{"formula": "silica", "sg": "Ibam, orthorhombic", "case": "N at the O position", "xc": "the study of a defect (r2SCAN, along one configuration coordinate)", "full width at half-maximum (FWHM) of the defect-related PL band at 300 K [eV]": 0.89, "Huang-Rhys factor of the defect": 13.5}